At the r2SCAN+rVV10 level, At4CdHg (P-4m2) shows an energy above the convex hull of 13 meV/atom, a D_calc of 7.37 g/cm^3 and a SOC-corrected formation energy of -0.282 eV per atom.

Experiment gives Tl2O (R-3m) a cohesive energy of 2.69 eV per atom (heats of formation), a density of 10.36 g/cm³ (rhombohedral) and a formation enthalpy of -178.7 kJ/mol (298 K). According to r2SCAN+rVV10, dithallium oxide (Tl2O) (R-3m) has an energy above the convex hull of 0.0 meV/atom, a cohesive energy per atom of 3.20 eV per atom, a D_calc of 10.4 g/cm^3 and a SOC-corrected formation energy of -0.602 eV per atom.